First-principles data

When ScTa3 (space group Fm-3m, cubic) is calculated with BEEF-vdW, the unit cell volume (Z = 4) is 305.5 Å³.

When Pd2CuAl3 (space group P-3m1, trigonal) is calculated with EAM (force field), the unit cell volume (Z = 1) is 92.96 Å³ and the volume per atom is 15.49 Å³.